DFT results

compound; space group; theory; cell volume (24 atoms) [Å³]
K2BaTa2O7; I4/mmm; r2SCAN+SOC; 353.1